{"formula": "orthorhombic ordered SrSe₀.₂₅Te₀.₇₅", "sg": "Cmmm", "xc": "LDA", "remark": "doubtful", "conduction-band effective mass [m₀]": 0.36}
{"formula": "hexagonal Al₃B₅N₈", "sg": "P6̄m2", "xc": "r2SCAN+D3(BJ)", "conduction-band effective mass [m₀]": 1.00}
{"formula": "monoclinic Mo₃CsO₉", "sg": "C2/m", "xc": "r2SCAN+U", "conduction-band effective mass [m₀]": 1.40}
{"formula": "tetragonal CdAgPS₄", "sg": "I4̄", "xc": "PBEsol", "conduction-band effective mass [m₀]": 0.28}
{"formula": "monoclinic Re₂RbO₂F₉", "sg": "P2/c", "xc": "r2SCAN+rVV10", "conduction-band effective mass [m₀]": 33.00}
{"formula": "C12H16Cl2O2", "sg": "P21/c", "xc": "r2SCAN+rVV10", "conduction-band effective mass [m₀]": 9.00}
{"formula": "triclinic C₂₄H₃₈N₆O₄P₂PdS₄", "sg": "P1̄", "xc": "r2SCAN+rVV10", "conduction-band effective mass [m₀]": 8.00}
{"formula": "Li4Ca3Sn2N6", "sg": "C2/m", "xc": "r2SCAN", "conduction-band effective mass [m₀]": 0.30}
{"formula": "benitoite-type TlGe₃TaO₉", "xc": "r2SCAN", "conduction-band effective mass [m₀]": 1.20}
{"formula": "rhombohedral Ra₃SeO₆", "sg": "R3̄", "xc": "r2SCAN", "conduction-band effective mass [m₀]": 0.39}
{"formula": "trigonal CdCaSrI₆", "sg": "P312", "xc": "LDA", "conduction-band effective mass [m₀]": 0.35}
{"formula": "monoclinic InBa₂F₈", "sg": "C2/m", "xc": "r2SCAN", "conduction-band effective mass [m₀]": 6.40}
{"formula": "rhombohedral ZnLuPO", "sg": "R3̄m", "xc": "r2SCAN", "conduction-band effective mass [m₀]": 0.34}
{"formula": "MgS", "sg": "R3m", "xc": "TASK", "conduction-band effective mass [m₀]": 0.32}
{"formula": "trigonal BiPbPO₆", "sg": "P312", "xc": "PBEsol", "conduction-band effective mass [m₀]": 0.32}
{"formula": "hexagonal NaRbCsAs", "sg": "P6₃mc", "case": "under an applied pressure of 1 GPa", "xc": "HSE06", "conduction-band effective mass [m₀]": 0.17}